Calculated properties

- Mg14NiCoO16 [No. 123]: r²SCAN+U largest sphere-integrated spin magnetisation 2.59 μB